First-principles data

SiSn (P6_3mc, hexagonal); GGA-PBE; cell volume V: 111.1 Å³; number of formula units Z: 2; volume per atom: 27.78 Å³
Lu3TiH8 (Pm-3m); GGA-PBEsol; cell volume V (12 atoms): 111.5 Å³